Calculated properties

tetragonal Nb₂ScCsO₇ (P4/mmm) / PBE / volume of the conventional unit cell (Z = 1) 169.7 Å³